First-principles data

formula, space group, functional, density [g/cm³], energy above competing phases [meV/atom]
LaNdAcMnPO₃Te, "P4/nmm, no. 129", DFT-HSE06, 6.81, 7